Simulation summary

| compound | space group | method | result |
|---|---|---|---|
| AlBNP | Pmm2 | MS-B86bl | volume of the unit cell 45.05 Å³; number of formula units Z 1; volume per atom 11.26 Å³ |
| YTaBr7Cl | P1 | PET-OMat-S+D3(BJ) (machine-learned potential) | volume of the unit cell (10 atoms) 321.3 Å³ |
| MgHfGa2 | P4/mmm | vdW-DF-C09 | volume of the unit cell (Z = 1) 70.15 Å³ |
| Ti2Ru | I4/mmm | DFT (PBEsol) | volume of the unit cell 88.72 Å³; number of atoms in the cell 6 |
| Li4MnB2O6 | Pnnm | PBE+U | volume of the unit cell 249.3 Å³; number of formula units Z 2 |
| Mn2IrCo2PdGa2 | P-4m2 | r2SCAN meta-GGA | volume of the unit cell (Z = 1) 104.7 Å³; volume per atom 13.09 Å³ |
| Nb5Ru | P4/mmm | DFT (PBEsol) | volume of the unit cell (6 atoms) 100.2 Å³; volume per atom 16.71 Å³ |
| K2LiGaF6 | Fm-3m | HSE06 hybrid DFT | volume of the unit cell (40 atoms) 512.4 Å³ |
| CdIn2SnAs4 | I-4 | r2SCAN+rVV10 | volume of the unit cell (Z = 2) 448.8 Å³ |
| Hg2ZnS3 | Cc | r2SCAN+rVV10 | volume of the unit cell 558.0 Å³; number of atoms in the cell 24 |
| ZrPtZn | Cmcm | DFT-LDA | volume of the unit cell (12 atoms) 198.2 Å³ |
| CaCuO2 | P4/mmm | r2SCAN meta-GGA | volume of the unit cell 46.49 Å³; number of formula units Z 1; volume per atom 11.62 Å³ |
| Cd4SSe2Te | I-42m | PET-OMat-S (machine-learned potential) | volume of the unit cell 486.1 Å³; number of atoms in the cell 16 |
| BiRhO3 | Pnma | r2SCAN meta-GGA | volume of the unit cell 243.4 Å³; number of formula units Z 4; volume per atom 12.17 Å³ |
| Ti7B3 | P63/mcm | r2SCAN meta-GGA | volume of the unit cell (Z = 2) 261.6 Å³ |
| W2Ta | P-3m1 | DFT (PBE) | volume of the unit cell (Z = 1) 50.02 Å³; volume per atom 16.67 Å³ |
| TaMo7 | P4/mmm | HSE06 hybrid DFT | volume of the unit cell 125.5 Å³; number of formula units Z 1 |
| ZnTiGa2 | P4/mmm | DFT (PBEsol) | volume of the unit cell (Z = 1) 58.41 Å³ |
| ScZnIn2 | P4/mmm | HSE06 hybrid DFT | volume of the unit cell (Z = 1) 82.08 Å³ |
| YSc3O6 | P21/m | r2SCAN meta-GGA | volume of the unit cell (Z = 2) 230.2 Å³ |
| Ta4Ni2O | Fd-3m | r2SCAN meta-GGA | volume of the unit cell (Z = 16) 1538 Å³; volume per atom 13.73 Å³ |
| RaMgSbH | P3m1 | DFT (PBEsol) | volume of the unit cell 104.2 Å³; number of formula units Z 1; volume per atom 26.05 Å³ |
| MgCdHg2S4 | Pm | PBEsol+D3(BJ) | volume of the unit cell (8 atoms) 189.2 Å³ |
| Cu2Al4AsPSe4 | C222 | DFT (PBEsol) | volume of the unit cell 513.0 Å³; number of atoms in the cell 24 |